MACE-MPA-0 (machine-learned potential) predicts that 21R-CSi (R3m) has a cell volume (hexagonal axes) of 443.6 Å³ and a number of formula units Z of 21. r²SCAN predicts that AlRh₄Zn₃ (P4/mmm) has a volume of the conventional unit cell (8 atoms) of 106.0 Å³. SevenNet-0 (machine-learned potential) predicts that ordered MnCoSi₀.₅Ge₀.₅ (P-6m2) has a cell volume V of 71.55 Å³ and a number of atoms in the cell of 6. GGA-PBEsol predicts that CaPt₃Sc₂ (P4/mmm) has a volume of the conventional unit cell of 110.4 Å³ and a number of formula units Z of 1. LDA gives In3P2As (I-4m2) a cell volume V (Z = 2) of 305.1 Å³. r2SCAN+rVV10 gives NaSbP2S6 (P21) a volume of the conventional unit cell of 453.0 Å³ and a number of atoms in the cell of 20. HSE predicts that PtRh (R-3m) has a cell volume (hexagonal axes) of 85.95 Å³, a number of atoms in the cell of 6 and a volume per atom of 14.33 Å³. r2SCAN+rVV10 predicts that CoNi₃Te₈V₄ (Pm) has a unit-cell volume of 352.3 Å³ and a number of formula units Z of 1.